First-principles data

Q: What does DFT (r2SCAN) give for FeNi12Ga3 in P4/mmm?
A: The (ρλ)_max (worst transport axis) is 19.8 ×10⁻¹⁶ Ω m² and the degree of transport spin polarisation is 39 %.

Q: What does DFT (r2SCAN) give for Al$_3$GaPt$_4$Y$_2$ in #115?
A: The (ρλ)_max (worst transport axis) is 37.9 ×10⁻¹⁶ Ω m².

Task: estimate the DFT (r2SCAN) result for SrCa8Ir2 in C2/m.
Answer: (ρλ)_max (worst transport axis) 34.5 ×10⁻¹⁶ Ω m²

Q: What does DFT (r2SCAN) give for Ba$_2$Ge$_3$SnZn$_4$ in #115?
A: The (ρλ)_max (worst transport axis) is 189 ×10⁻¹⁶ Ω m².

Task: estimate the DFT (r2SCAN) result for AlIr$_3$Zr$_2$ in #194.
Answer: (ρλ)_max (worst transport axis) 15.7 ×10⁻¹⁶ Ω m²

Task: estimate the DFT (r2SCAN) result for Cu$_2$Ho$_2$In in #127.
Answer: (ρλ)_max (worst transport axis) 17.9 ×10⁻¹⁶ Ω m²

Q: What does DFT (r2SCAN) give for CoMn3N4 in I-42m?
A: The (ρλ)_max (worst transport axis) is 20.8 ×10⁻¹⁶ Ω m² and the degree of transport spin polarisation is 98 %.

Q: What does DFT (r2SCAN) give for Cu$_2$Zr in #63?
A: The (ρλ)_max (worst transport axis) is 86.3 ×10⁻¹⁶ Ω m².

Task: estimate the DFT (r2SCAN) result for Ge$_2$Rh$_3$Sc$_3$Si in #189.
Answer: (ρλ)_max (worst transport axis) 92.0 ×10⁻¹⁶ Ω m²

Q: What does DFT (r2SCAN) give for AlCrIr$_2$ in #139?
A: The (ρλ)_max (worst transport axis) is 45.9 ×10⁻¹⁶ Ω m².

Task: estimate the DFT (r2SCAN) result for N$_2$Sc$_2$Zr in #71.
Answer: (ρλ)_max (worst transport axis) 30.2 ×10⁻¹⁶ Ω m²

Q: What does DFT (r2SCAN) give for NiScSi$_3$ in #65?
A: The (ρλ)_max (worst transport axis) is 45.2 ×10⁻¹⁶ Ω m².

Q: What does DFT (r2SCAN) give for HfMnAl5 in P4/mmm?
A: The (ρλ)_max (worst transport axis) is 40.1 ×10⁻¹⁶ Ω m².

Task: estimate the DFT (r2SCAN) result for alpha-WB in I41/amd.
Answer: (ρλ)_max (worst transport axis) 14.5 ×10⁻¹⁶ Ω m²

Q: What does DFT (r2SCAN) give for Fe$_2$Ga$_5$Zr$_4$ in #10?
A: The (ρλ)_max (worst transport axis) is 28.4 ×10⁻¹⁶ Ω m² and the degree of transport spin polarisation is 16 %.

Q: What does DFT (r2SCAN) give for Cr2Ni9Al in P4/mmm?
A: The (ρλ)_max (worst transport axis) is 23.8 ×10⁻¹⁶ Ω m² and the degree of transport spin polarisation is 19 %.

Q: What does DFT (r2SCAN) give for Mg$_5$Pt$_6$Sb in #71?
A: The (ρλ)_max (worst transport axis) is 32.0 ×10⁻¹⁶ Ω m².

Task: estimate the DFT (r2SCAN) result for AuPdPtZn$_3$Zr$_3$ in #174.
Answer: (ρλ)_max (worst transport axis) 31.2 ×10⁻¹⁶ Ω m²

Task: estimate the DFT (r2SCAN) result for In$_3$RhSn$_2$Sr$_3$ in #189.
Answer: (ρλ)_max (worst transport axis) 26.7 ×10⁻¹⁶ Ω m²

Q: What does DFT (r2SCAN) give for CuNi$_2$Sb in #139?
A: The (ρλ)_max (worst transport axis) is 7.69 ×10⁻¹⁶ Ω m².

Task: estimate the DFT (r2SCAN) result for CoMn$_2$Rh$_9$ in #123.
Answer: (ρλ)_max (worst transport axis) 17.6 ×10⁻¹⁶ Ω m²

Q: What does DFT (r2SCAN) give for As$_3$La in #12?
A: The (ρλ)_max (worst transport axis) is 126 ×10⁻¹⁶ Ω m².

Task: estimate the DFT (r2SCAN) result for Ir$_2$SrTa$_2$ in #139.
Answer: (ρλ)_max (worst transport axis) 25.0 ×10⁻¹⁶ Ω m²

Task: estimate the DFT (r2SCAN) result for Au$_3$Mg$_4$Pt$_2$ in #12.
Answer: (ρλ)_max (worst transport axis) 14.7 ×10⁻¹⁶ Ω m²